At the DFT-r2SCAN level, the copper magnesium fluoride Cu2MgF6 [Pnnm] shows a mass-specific isochoric heat capacity at 298 K of 0.709 J/(g K).